DFT results

Task: estimate the r²SCAN result for Ba2Cu3F12 (P-1).
Answer: total spin moment 0.00 μB/formula unit

Task: estimate the HSE06 result for LaPS (Pnma).
Answer: total spin moment 0.00 μB/formula unit

Task: estimate the HSE06 result for Ca2CoCuO4 (Cmmm) (remark: doubtful; another spin order may be lower).
Answer: total spin moment 2.0 μB/formula unit

Q: What does rev-vdW-DF2 give for HgPbI4 (C2/m)?
A: The total spin moment is 0.00 μB/formula unit.

Q: What does r²SCAN give for PdMgEu (Pnma)?
A: The total spin moment is 7.12 μB/formula unit.

Task: estimate the r2SCAN+D4 result for Al2HfS4 (P63/mmc).
Answer: total spin moment 0.00 μB/formula unit

Q: What does r²SCAN give for Mn5CrTi4 (P4/mmm)?
A: The total spin moment is 4.15 μB/formula unit.

Task: estimate the r²SCAN result for AlFeYSi2 (P3m1).
Answer: total spin moment 0.00 μB/formula unit

Task: estimate the r2SCAN+rVV10 result for BiCuSe2 (Pnma).
Answer: total spin moment 0.00 μB/formula unit

Task: estimate the r²SCAN result for alpha-CoI2 (P-3m1) (remark: in its own antiferromagnetic order).
Answer: total spin moment 0.00 μB/formula unit

Q: What does r²SCAN give for Ni2Gd3B2N3 (I4/mmm) (remark: the magnetic order is undecided)?
A: The total spin moment is 7.0 μB/formula unit.

Task: estimate the PBEsol result for PuCl3 (P63/m).
Answer: total spin moment 5.0 μB/formula unit